Computed values

r²SCAN+rVV10 gives C22H12N6NiS4 (P-1, #2) a B/G ratio of 2.73, a vl of 3.66 km/s, a transverse sound velocity of 1.82 km/s, a mean sound velocity vm of 2.04 km/s, a Debye temperature (ΘD) of 267 K and a minimum phonon thermal conductivity of 0.78 W/mK. HSE06 hybrid DFT predicts that rock-salt TmTe (Fm-3m) (4f electrons in the valence) has an E_f of -1.81 eV atom⁻¹. r²SCAN+rVV10 predicts that AgAlGeSe4 (I-4, #82) has a F_vib(50 K) of 30 meV atom⁻¹, a F_vib(100 K) of 25 meV atom⁻¹, a F_vib(200 K) of 3 meV atom⁻¹, a F_vib(298 K) of -30 meV atom⁻¹, a F_vib(600 K) of -174 meV atom⁻¹ and a F_vib(1000 K) of -423 meV atom⁻¹. r2SCAN meta-GGA predicts that Fe incorporated on the Ir sublattice (FeIr) in Ca3Ir2Ge4 (C2/m, #12) (1 out of 8) has a density of electronic states g(E) within roughly 0.4 eV on either side of the Fermi level of 0.416 states/eV per atom and a spin polarisation of the electronic states near the Fermi level of -3.67 %. r2SCAN meta-GGA gives a (0001)-oriented AcAl3 surface (P63/mmc, #194) (slab: large) a ΔE_F* (r2SCAN) of -2.026 eV. r2SCAN meta-GGA predicts that Ge incorporated on the Mn sublattice (GeMn) (site 1 of 2) in Mn4CrSe8 (R-3m, #166) (1 out of 8) has a substitution energy of 1.87 eV. r2SCAN meta-GGA predicts that Sr3MgGeN4 (Pnna, #52) has a bulk modulus B0 of 80 GPa. RPBE gives Mg14Rh6IrCu21 (R-3) (remark: −1.76 eV on another face) an E_ads of CO (RPBE) of -2.41 eV. DFT-LDA predicts that ScPdCuSn (F-43m, #216) has a frequency of the lowest Γ-point optical mode (negative values denote imaginary frequencies) of 109.6 1/cm. r²SCAN+rVV10 gives Mg2SCl2 (P-3m1, #164) an in-plane (ab) electron effective mass of 0.39 m_0 and an electron effective mass along c of 1.4 m_0. r2SCAN meta-GGA gives LaAg2Zn5 (Immm, #71) a ρλ product along the least favorable axis of 18.7 ×10⁻¹⁶ Ω m². r²SCAN+rVV10 gives HgP2 (P-3m1, #164) a mean Bader atomic volume of mercury of 29.1 Å^3 and a mean Bader atomic volume of phosphorus of 19.7 Å^3.